| Crystal | Space group | Theory | Remark | Result |
|---|---|---|---|---|
| ordered Rb₀.₅Li₀.₅TaO₃ | Pmm2 | PET-OMAD-S (machine-learned potential) | - | cell volume V (10 atoms) 127.3 Å³ |
| ordered BaMg₀.₅Hg₀.₅As₂ | I4̄m2 | mBEEF | - | cell volume V 430.8 Å³; number of atoms in the cell 16 |
| HfO₂ | C2/m | PET-OMAD-S (machine-learned potential) | - | cell volume V 342.9 Å³; number of formula units Z 8 |
| KTl₂BiI₆ | R3 | r2SCAN+rVV10 | - | cell volume V (hexagonal axes, 30 atoms) 1370 Å³; volume per atom 45.67 Å³ |
| Rb₂NaTlCl₆ | P2₁/c | r2SCAN+rVV10 | - | cell volume V (20 atoms) 566.4 Å³; volume per atom 28.32 Å³ |
| hexagonal close-packed Tc | - | PBE | - | cell volume V (2 atoms) 29.13 Å³ |
| LiSnH | P2₁/m | PET-MAD-S 1.6 (machine-learned potential) | - | cell volume V 104.5 Å³; number of atoms in the cell 6; volume per atom 17.41 Å³ |
| Ag₂InAlO₂Se₂ | P1 | PBEsol | doubtful: it relaxed to a cell whose proportions differ from the given one's by over 8% | cell volume V 151.8 Å³; number of formula units Z 1 |
| PbB₄O₇ | Pmn2₁ | r2SCAN | - | cell volume V 205.7 Å³; number of formula units Z 2 |
| TiCoRhSi | Cmmm | r2SCAN | - | cell volume V (32 atoms) 403.3 Å³ |
| CaTe | P6₃/mmc | TM | - | cell volume V (4 atoms) 128.5 Å³ |
| NbP | I4₁md | PET-OMat-S (machine-learned potential) | - | cell volume V (8 atoms) 129.2 Å³; volume per atom 16.15 Å³ |
| K₂Ni₂ZrS₄ | P1̄ | r2SCAN | - | cell volume V 182.4 Å³; number of formula units Z 1; volume per atom 20.27 Å³ |
| KTl2AsCl6 | R-3 | r2SCAN+rVV10 | - | cell volume V (hexagonal axes) 882.3 Å³; number of atoms in the cell 30 |
| WSi₃C₄ | Fmm2 | r2SCAN | doubtful: the cells may be in different spin or electronic states, so their differences needn't come from the stated change | cell volume V 359.0 Å³; number of formula units Z 4; volume per atom 11.22 Å³ |
| rock-salt GaTe | - | r2SCAN | - | cell volume V 201.1 Å³; number of formula units Z 4 |